First-principles data

HSE06 predicts that KMnVCl6 in P312 has a computed band-gap energy of 2.49 eV. MGGAC predicts that LuInW2O8 in P-3m1, trigonal has a computed band-gap energy of 4.40 eV.